When free carriers (electrons) in rhombohedral ScGaB₂O₆ (space group R3̄) is calculated with HSE06 + spin-orbit coupling, the Seebeck coefficient at 300 K (doping 1e+18 per cm³) is -681 μV/K, the Seebeck coefficient at 300 K (doping 1e+19 per cm³) is -483 μV/K, the Seebeck coefficient at 300 K (doping 1e+20 per cm³) is -289 μV/K and the Seebeck coefficient at 300 K (doping 1e+21 per cm³) is -126 μV/K.

We ran r2SCAN + spin-orbit coupling on free carriers (electrons) in orthorhombic Sn₃Ti₇O₂₀ (space group Cmmm) and found that its Seebeck coefficient at 300 K (doping 1e+18 per cm³) is -527 μV/K, its Seebeck coefficient at 300 K (doping 1e+19 per cm³) is -331 μV/K, its Seebeck coefficient at 300 K (doping 1e+20 per cm³) is -153 μV/K and its Seebeck coefficient at 300 K (doping 1e+21 per cm³) is -37 μV/K.

We ran HSE06 + spin-orbit coupling on free carriers (electrons) in orthorhombic Ga₂BaO₄ (space group Ama2) and found that its Seebeck coefficient at 300 K (doping 1e+18 per cm³) is -372 μV/K, its Seebeck coefficient at 300 K (doping 1e+19 per cm³) is -184 μV/K and its Seebeck coefficient at 300 K (doping 1e+20 per cm³) is -54 μV/K.

When free carriers (electrons) in orthorhombic HgP₂ (space group Pna2₁) is calculated with HSE06 + spin-orbit coupling, the Seebeck coefficient at 300 K (doping 1e+18 per cm³) is -542 μV/K, the Seebeck coefficient at 300 K (doping 1e+19 per cm³) is -348 μV/K, the Seebeck coefficient at 300 K (doping 1e+20 per cm³) is -176 μV/K and the Seebeck coefficient at 300 K (doping 1e+21 per cm³) is -55 μV/K.